Calculated properties

Ca2Ge3 in P4/mbm | r²SCAN | net moment: 0.00 μB per atom
Mn2(BO3)(CO3) in P-1 | r²SCAN | net moment: 0.00 μB per atom
TlHg4F5 in Cm | PBE | net moment: 0.00 μB per atom
matlockite-type LaOCl | PBE | net moment: 0.00 μB per atom
MgH(BH4) in P2_12_12_1 | r²SCAN | net moment: 0.00 μB per atom
K2SiAs2 in Ibam | r²SCAN | net moment: 0.00 μB per atom
NaLiV2O6 in C2/c | r²SCAN | net moment: 0.00 μB per atom
TmPt4Al in I4/mmm | PBEsol (remark: 4f moments left out) | net moment: 0.00 μB per atom
Li3Al2H8(BH4) in C2 | r²SCAN | net moment: 0.00 μB per atom
BaGaGeH in P3m1 | r2SCAN+rVV10 | net moment: 0.00 μB per atom
LuThS2 in R-3m | r²SCAN | net moment: 0.00 μB per atom
LiAlSi2N4 in Cmc21 | r²SCAN | net moment: 0.00 μB per atom
FePO4 in C222 | r²SCAN | net moment: 0.00 μB per atom
CaBe2P2 in P-3m1 | r2SCAN+rVV10 | net moment: 0.00 μB per atom
CoGe in P6/mmm | r²SCAN | net moment: 0.00 μB per atom
Ca2ZrI6 in P2/m | r2SCAN+rVV10 | net moment: 0.00 μB per atom
Rb2ZnS2 in Ibam | r²SCAN | net moment: 0.00 μB per atom
CsPt4Ge3 in P4/mmm | r2SCAN+rVV10 | net moment: 0.00 μB per atom
LiAlBr4 in Cmcm | LDA | net moment: 0.00 μB per atom
Na3ScBr6 in R3 | r2SCAN+rVV10 | net moment: 0.00 μB per atom
Lu2NCl2 in P-3m1 | rev-vdW-DF2 | net moment: 0.00 μB per atom
AgVF7 in C2/c | r²SCAN | net moment: 0.00 μB per atom
Na2HgSe2 in P3m1 | r2SCAN+rVV10 | net moment: 0.00 μB per atom
NaMnO2 in Pnma | r2SCAN+U | net moment: 0.00 μB per atom